Compound; Theory; Remark; Result
orthorhombic Mg₂SiO₄(101)/cubic ZnSe(100); r²SCAN+rVV10; -; "work of separation 1.28 J/m²; shortest distance across 1.88 Å; interface dipole -1.43 eV"
hexagonal ZrNi₃(0001)/cubic Cu(111); r²SCAN+rVV10; -; "work of separation 3.64 J/m²; shortest distance across 2.33 Å; contact potential -0.214 eV"
rhombohedral Fe₂O₃(011̄2)/rhombohedral Ga₂O₃(011̄2), coincidence cell 2; r²SCAN+rVV10; -; "work of separation 3.09 J/m²; shortest distance across 1.92 Å; interface dipole -0.156 eV"
hexagonal Ti(0001)/cubic FeNi₃(111); r²SCAN+rVV10; -; "work of separation 5.28 J/m²; shortest distance across 2.38 Å"
rhombohedral NaErS₂(0001)/monoclinic La₂SiO₅(100); r²SCAN+rVV10; -; "work of separation 1.25 J/m²; shortest distance across 2.36 Å; interface dipole -0.622 eV"
tetragonal CdZnTe₂(100) [zincblende (110)]/hexagonal SrCuAs(101̄0); r²SCAN+rVV10; -; "work of separation 0.55 J/m²; shortest distance across 2.52 Å; interface dipole 0.32 eV"
cubic V₃Si(100)/cubic CaO(100); r²SCAN+rVV10; this method failed a lab check: work of separation; work of separation 1.68 J/m²
trigonal BaMg₂Sb₂(101̄1)/orthorhombic Si₂N₂O(010); r²SCAN+rVV10; -; "work of separation 1.68 J/m²; shortest distance across 2.03 Å; interface dipole -1.35 eV"
cubic GeTe(110)/rhombohedral Ba₃W₂O₉(011̄2); r²SCAN+rVV10; -; "work of separation 0.44 J/m²; shortest distance across 2.04 Å; interface dipole 1.05 eV"
cubic TaN(100)/monoclinic In₂Si₂O₇(110); r²SCAN+rVV10; this method failed a lab check: work of separation; work of separation 2.41 J/m²
rhombohedral TeO₃(101̄1)/rhombohedral Ba₂PCl(101̄4); r²SCAN+rVV10; -; "work of separation 5.53 J/m²; shortest distance across 1.57 Å; interface dipole 4.10 eV"
BL RhNiTe₄; r²SCAN+rVV10; this method failed a lab check: work of separation; work of separation 0.734 J/m²
I4/mmm NbPd3(001) on P-6m2 NbN(10-10); r²SCAN+rVV10; -; "work of separation 3.43 J/m²; shortest distance across 2.03 Å; contact potential -0.84 eV"
tetragonal WO₃(001)/TiO₂(112) (I4₁/amd); r²SCAN+rVV10; -; "work of separation 1.30 J/m²; shortest distance across 1.95 Å; interface dipole -0.30 eV"
R-3 MgTiO3(0001) on Pnnm OsP2(010); r²SCAN+rVV10; -; "work of separation 0.537 J/m²; shortest distance across 2.60 Å; interface dipole -0.805 eV"
cubic Nb(110)/monoclinic SnNb₂O₆(001); r²SCAN+rVV10; this method failed a lab check: work of separation; work of separation 2.43 J/m²